CaCuP2O7 (space group P-1) / hybrid DFT (HSE06) / calculated smallest direct band-gap energy E_g,dir: 4.27 eV